Simulation summary

| compound | symmetry | method | result |
|---|---|---|---|
| Ti3ZrNb2N6 | P3m1, no. 156 | PET-OMat-S (machine-learned potential) | cell volume V 126.1 Å³; number of formula units Z 1; volume per atom 10.51 Å³ |
| Ta3Ir6Cu2Au | Immm, no. 71 | PBEsol | cell volume 351.4 Å³; number of formula units Z 2; volume per atom 14.64 Å³ |
| Sr2CuH6 | Fm-3m, no. 225 | r2SCAN | unit cell volume 412.2 Å³; number of atoms in the cell 36 |
| TiNb12In3 | Pmmm, no. 47 | r2SCAN | volume of the unit cell (Z = 1) 296.2 Å³ |
| LiV7O16 | Pm | r2SCAN | conventional cell volume (Z = 1) 271.0 Å³ |
| MoO | R3m | r2SCAN | unit cell volume (hexagonal axes) 69.00 Å³; number of formula units Z 3 |
| SrIr2Si2 | I4/mmm, no. 139 | LDA | volume of the conventional unit cell (10 atoms) 170.3 Å³ |
| GeC3 | P-4m2, no. 115 | PBEsol | unit cell volume 34.05 Å³; number of formula units Z 1; volume per atom 8.513 Å³ |
| VMoSe3Te | P3m1, no. 156 | rVV10 | unit cell volume (6 atoms) 134.4 Å³; volume per atom 22.39 Å³ |
| half-Heusler LuAuSn | - | LDA | unit-cell volume 273.6 Å³; number of formula units Z 4; volume per atom 22.80 Å³ |
| B2 RuAl | - | RPBE | unit cell volume (Z = 1) 27.60 Å³ |
| Sc2RuFeO6 | R3 | WC | unit cell volume (hexagonal axes, Z = 3) 324.8 Å³ |